compound, space group, functional, magnetic anisotropy energy [meV per magnetic atom], spin magnetisation [T]
NiVSe4, P2/m, r2SCAN+SOC, 0.097, 0.13